{"formula": "Ca2MoO5", "sg": "C2", "case": "temperature: 600 K", "xc": "r2SCAN", "cubic anharmonicity of the forces at classical thermal amplitudes as a percentage of the harmonic term": 21, "four-phonon percentage of the total scattering rate of heat-carrying phonons": 16, "percentage contribution of tunneling to thermal conductivity": 17}
{"formula": "La2(SeO3)3", "sg": "Pnma", "case": "at 300 K", "xc": "r2SCAN", "cubic anharmonicity of the forces at classical thermal amplitudes as a percentage of the harmonic term": 15, "four-phonon percentage of the total scattering rate of heat-carrying phonons": 15, "percentage contribution of tunneling to thermal conductivity": 38}
{"formula": "B-type gadolinium pyrosilicate", "case": "temperature: 300 K", "xc": "r2SCAN", "cubic anharmonicity of the forces at classical thermal amplitudes as a percentage of the harmonic term": 13, "four-phonon percentage of the total scattering rate of heat-carrying phonons": 12, "percentage contribution of tunneling to thermal conductivity": 25}
{"formula": "K2CdSn", "sg": "Cmcm", "case": "temperature: 300 K", "xc": "r2SCAN", "cubic anharmonicity of the forces at classical thermal amplitudes as a percentage of the harmonic term": 26, "four-phonon percentage of the total scattering rate of heat-carrying phonons": 11, "percentage contribution of tunneling to thermal conductivity": 10}
{"formula": "marcasite FeS2", "sg": "Pnnm", "case": "at 300 K", "xc": "r2SCAN", "cubic anharmonicity of the forces at classical thermal amplitudes as a percentage of the harmonic term": 10, "four-phonon percentage of the total scattering rate of heat-carrying phonons": 7, "percentage contribution of tunneling to thermal conductivity": 0.00}
{"formula": "LiNdP4N8", "sg": "Pnma", "case": "at 600 K", "xc": "r2SCAN", "cubic anharmonicity of the forces at classical thermal amplitudes as a percentage of the harmonic term": 16, "four-phonon percentage of the total scattering rate of heat-carrying phonons": 8, "percentage contribution of tunneling to thermal conductivity": 17}
{"formula": "SrBe2N2", "sg": "I4/mcm", "case": "temperature: 600 K", "xc": "r2SCAN", "cubic anharmonicity of the forces at classical thermal amplitudes as a percentage of the harmonic term": 20, "four-phonon percentage of the total scattering rate of heat-carrying phonons": 14, "percentage contribution of tunneling to thermal conductivity": 6}
{"formula": "PbGe(PO4)2", "sg": "C2/c", "case": "temperature: 300 K", "xc": "r2SCAN", "cubic anharmonicity of the forces at classical thermal amplitudes as a percentage of the harmonic term": 13, "four-phonon percentage of the total scattering rate of heat-carrying phonons": 14, "percentage contribution of tunneling to thermal conductivity": 25}
{"formula": "Ni2GaSe2S", "sg": "Cc", "case": "temperature: 300 K", "xc": "r2SCAN", "cubic anharmonicity of the forces at classical thermal amplitudes as a percentage of the harmonic term": 21, "four-phonon percentage of the total scattering rate of heat-carrying phonons": 8, "percentage contribution of tunneling to thermal conductivity": 3}
{"formula": "CuGaI3Br", "sg": "P1", "case": "temperature: 300 K", "xc": "r2SCAN+rVV10", "cubic anharmonicity of the forces at classical thermal amplitudes as a percentage of the harmonic term": 23, "four-phonon percentage of the total scattering rate of heat-carrying phonons": 19, "percentage contribution of tunneling to thermal conductivity": 6}
{"formula": "Lu4Zr3O12", "sg": "P-1", "case": "temperature: 300 K", "xc": "r2SCAN", "cubic anharmonicity of the forces at classical thermal amplitudes as a percentage of the harmonic term": 14, "four-phonon percentage of the total scattering rate of heat-carrying phonons": 7, "percentage contribution of tunneling to thermal conductivity": 10}
{"formula": "YAsP4", "sg": "P2_1/m", "case": "temperature: 300 K", "xc": "r2SCAN", "cubic anharmonicity of the forces at classical thermal amplitudes as a percentage of the harmonic term": 16, "four-phonon percentage of the total scattering rate of heat-carrying phonons": 4, "percentage contribution of tunneling to thermal conductivity": 1}
{"formula": "inverse spinel magnesium gallate", "sg": "Imma", "case": "temperature: 300 K", "xc": "r2SCAN", "cubic anharmonicity of the forces at classical thermal amplitudes as a percentage of the harmonic term": 16, "four-phonon percentage of the total scattering rate of heat-carrying phonons": 3, "percentage contribution of tunneling to thermal conductivity": 1}
{"formula": "SrGe2P2", "sg": "R-3m", "case": "at 600 K", "xc": "r2SCAN+rVV10", "cubic anharmonicity of the forces at classical thermal amplitudes as a percentage of the harmonic term": 28, "four-phonon percentage of the total scattering rate of heat-carrying phonons": 20, "percentage contribution of tunneling to thermal conductivity": 6}
{"formula": "GdP5", "sg": "P21/m", "case": "at 600 K", "xc": "r2SCAN", "cubic anharmonicity of the forces at classical thermal amplitudes as a percentage of the harmonic term": 23, "four-phonon percentage of the total scattering rate of heat-carrying phonons": 7, "percentage contribution of tunneling to thermal conductivity": 4}
{"formula": "AsTeCl", "sg": "P3m1", "case": "at 300 K", "xc": "r2SCAN+rVV10", "cubic anharmonicity of the forces at classical thermal amplitudes as a percentage of the harmonic term": 17, "four-phonon percentage of the total scattering rate of heat-carrying phonons": 9, "percentage contribution of tunneling to thermal conductivity": 4}
{"formula": "copper indium diselenide", "sg": "I-42m", "case": "temperature: 300 K", "xc": "r2SCAN+rVV10", "cubic anharmonicity of the forces at classical thermal amplitudes as a percentage of the harmonic term": 22, "four-phonon percentage of the total scattering rate of heat-carrying phonons": 22, "percentage contribution of tunneling to thermal conductivity": 5}
{"formula": "calcium orthostannate", "sg": "Pbam", "case": "temperature: 300 K", "xc": "r2SCAN", "cubic anharmonicity of the forces at classical thermal amplitudes as a percentage of the harmonic term": 16, "four-phonon percentage of the total scattering rate of heat-carrying phonons": 6, "percentage contribution of tunneling to thermal conductivity": 3}
{"formula": "ZrTeS2", "sg": "P2_1/m", "case": "temperature: 300 K", "xc": "r2SCAN+rVV10", "cubic anharmonicity of the forces at classical thermal amplitudes as a percentage of the harmonic term": 17, "four-phonon percentage of the total scattering rate of heat-carrying phonons": 4, "percentage contribution of tunneling to thermal conductivity": 2}
{"formula": "Fr3Fe2Cl9", "sg": "P63/mmc", "case": "at 300 K", "xc": "r2SCAN+U+rVV10", "cubic anharmonicity of the forces at classical thermal amplitudes as a percentage of the harmonic term": 24, "four-phonon percentage of the total scattering rate of heat-carrying phonons": 13, "percentage contribution of tunneling to thermal conductivity": 16}
{"formula": "CrTiAsO6", "sg": "P-31c", "case": "temperature: 300 K", "xc": "r2SCAN+U", "cubic anharmonicity of the forces at classical thermal amplitudes as a percentage of the harmonic term": 12, "four-phonon percentage of the total scattering rate of heat-carrying phonons": 3, "percentage contribution of tunneling to thermal conductivity": 3}
{"formula": "GdBi2O4Cl", "sg": "P4/mmm", "case": "temperature: 300 K", "xc": "r2SCAN", "cubic anharmonicity of the forces at classical thermal amplitudes as a percentage of the harmonic term": 15, "four-phonon percentage of the total scattering rate of heat-carrying phonons": 9, "percentage contribution of tunneling to thermal conductivity": 4}
{"formula": "sodium hexachlororhodate", "sg": "P-31c", "case": "temperature: 300 K", "xc": "r2SCAN", "cubic anharmonicity of the forces at classical thermal amplitudes as a percentage of the harmonic term": 23, "four-phonon percentage of the total scattering rate of heat-carrying phonons": 14, "percentage contribution of tunneling to thermal conductivity": 26}
{"formula": "In2WO6", "sg": "P4_2/mnm", "case": "temperature: 300 K", "xc": "r2SCAN", "cubic anharmonicity of the forces at classical thermal amplitudes as a percentage of the harmonic term": 15, "four-phonon percentage of the total scattering rate of heat-carrying phonons": 6, "percentage contribution of tunneling to thermal conductivity": 4}